DFT results

| formula | symmetry | method | remark | result |
|---|---|---|---|---|
| TbBO₃ (terbium orthoborate) | Ama2 | DFT (r2SCAN) | 4f levels left out | E_above_hull 90 meV per atom; theoretical density 6.05 g/cm3 |
| Ba₂PmSbO₆ | Fm3̄m | DFT (r2SCAN) | 4f levels left out | E_above_hull 0.0 meV per atom; theoretical density 6.73 g/cm3; energy of formation including the spin-orbit interaction -2.869 eV per atom |
| Sr₂CaBi₂ | Ibam | r²SCAN+rVV10 | - | E_above_hull 57 meV per atom; atomization energy per atom 3.28 eV per atom; theoretical density 5.33 g/cm3; energy of formation including the spin-orbit interaction -1.025 eV per atom |
| B₃N₃H₃Br₃ | Pnma | r²SCAN+rVV10 | - | E_above_hull 70 meV per atom; atomization energy per atom 4.56 eV per atom; theoretical density 2.73 g/cm3 |
| C₁₂H₆Cl₂N₄O₅ | P1̄ | r²SCAN+rVV10 | - | E_above_hull 569 meV per atom; atomization energy per atom 4.93 eV per atom; theoretical density 1.75 g/cm3 |
| K₂BaSbH | P4/mmm | r²SCAN+rVV10 | - | E_above_hull 12 meV per atom; atomization energy per atom 2.57 eV per atom; theoretical density 3.67 g/cm3; energy of formation including the spin-orbit interaction -0.729 eV per atom |
| K₂InPu₃O₁₂ | C2 | DFT (r2SCAN) | - | E_above_hull 120 meV per atom; atomization energy per atom 5.01 eV per atom; theoretical density 5.67 g/cm3; energy of formation including the spin-orbit interaction -2.438 eV per atom |
| Na₂AsTe₂ | P2₁2₁2₁ | r²SCAN+rVV10 | - | E_above_hull 0.0 meV per atom; atomization energy per atom 2.75 eV per atom; theoretical density 4.26 g/cm3; energy of formation including the spin-orbit interaction -0.677 eV per atom |